Ag3CuIn2 (space group Pm), shear strain of +0.75% between the [001] and [010] directions | PBEsol | lowest optical phonon at the zone centre (negative if imaginary) 60.28 cm⁻¹
PtGaSi (space group F-43m) | SG4 | lowest optical phonon at the zone centre (negative if imaginary) 188.0 cm⁻¹
CuSn2GaO4 (space group C2/m), +3% axial strain along [001] at fixed cross-section | PBEsol | lowest optical phonon at the zone centre (negative if imaginary) 66.98 cm⁻¹
Hg2Zn2STe3 (space group Pm) | Stillinger-Weber (force field) | lowest optical phonon at the zone centre (negative if imaginary) 32.03 cm⁻¹
stannite Ag2ZnSnS4, ε_biax = +1.5% in the (001) plane, all other strains zero | CAM-B3LYP | lowest optical phonon at the zone centre (negative if imaginary) 54.89 cm⁻¹
AuAlSiSe4 (space group I-4) | HSE06 | lowest optical phonon at the zone centre (negative if imaginary) 34.45 cm⁻¹
La2Mn2O3Te2 (space group I4/mmm), biaxial ε_∥ = -0.8%, (100) plane | PBEsol | lowest optical phonon at the zone centre (negative if imaginary) 59.28 cm⁻¹
chalcopyrite MgSiAs2, biaxial ε_∥ = -2%, (110) plane | r²SCAN | lowest optical phonon at the zone centre (negative if imaginary) 81.72 cm⁻¹ | mean lattice thermal conductivity at 300 K 18.85 W/(m K) | lattice thermal conductivity across the c axis at 300 K 19.11 W/(m K) | lattice thermal conductivity along the c axis at 300 K 18.33 W/(m K) | mean lattice thermal conductivity at 300 K with a single isotope of each element 19.08 W/(m K)
ZrCu2Hg (space group Fm-3m) | PET-MAD-S 1.6 (machine-learned potential) | lowest optical phonon at the zone centre (negative if imaginary) 127.0 cm⁻¹
KTlGeCl6 (space group F-43m) | LDA+SOC | lowest optical phonon at the zone centre (negative if imaginary) 21.59 cm⁻¹
ScPt2 (space group I4/mmm) | PET-OMat-S (machine-learned potential) | lowest optical phonon at the zone centre (negative if imaginary) 57.72 cm⁻¹
Cd2SnGeP4 (space group I-4), ε_biax = +3.6% in the (100) plane, all other strains zero | MACE-MPA-0+D3(BJ) (machine-learned potential) | lowest optical phonon at the zone centre (negative if imaginary) 56.22 cm⁻¹
GaAlB2P4 (space group Pm), biaxial ε_∥ = -0.8%, (100) plane | MACE-MPA-0 (machine-learned potential) | lowest optical phonon at the zone centre (negative if imaginary) 65.03 cm⁻¹
Co2MnNiB2 (space group Fmm2), shear strain of +2.25% between the [001] and [100] directions | PBEsol | lowest optical phonon at the zone centre (negative if imaginary) 119.6 cm⁻¹
MgYPd4 (space group F-43m) | HSE06 | lowest optical phonon at the zone centre (negative if imaginary) -43.49 cm⁻¹
CsAgLi2Sn2S4 (space group Cm) | r²SCAN | lowest optical phonon at the zone centre (negative if imaginary) 32.18 cm⁻¹ | mean electronic relative permittivity 4.919 | long-wavelength refractive index (mean over directions) 2.218
ordered Cs0.5K0.5Br (space group R-3m) | BLYP+D3 | lowest optical phonon at the zone centre (negative if imaginary) 59.31 cm⁻¹
ordered Cs0.25K0.75Cl (space group Cmmm), biaxial ε_∥ = +1.5%, (010) plane | PBEsol | lowest optical phonon at the zone centre (negative if imaginary) 45.28 cm⁻¹
IrSnSe4 (space group C2/m) | HSE06+D3(BJ) | lowest optical phonon at the zone centre (negative if imaginary) 71.06 cm⁻¹
Si3Ge7 (space group R3m), +1% biaxial strain in the (0001) plane | PET-OMat-S (machine-learned potential) | lowest optical phonon at the zone centre (negative if imaginary) 48.07 cm⁻¹
MnNb2O6 (space group C2/m) | r²SCAN (remark: doubtful) | lowest optical phonon at the zone centre (negative if imaginary) -28.57 cm⁻¹
stannite Cu2CdSnS4 (space group I-42m) | PBEsol | lowest optical phonon at the zone centre (negative if imaginary) 59.64 cm⁻¹
MAX-phase Ti2AlN, biaxial ε_∥ = -0.5%, (0001) plane | CHGNet 0.3.0 (machine-learned potential) | lowest optical phonon at the zone centre (negative if imaginary) 42.37 cm⁻¹
chalcopyrite CdSnAs2 | LDA | lowest optical phonon at the zone centre (negative if imaginary) 41.74 cm⁻¹